DFT results

compound  symmetry  method  cell volume per atom [Å^3/atom]
MgGa2SiO6  P-1  r2SCAN  10.2
tetragonal VNi12Ga3  No. 123  r2SCAN  11.0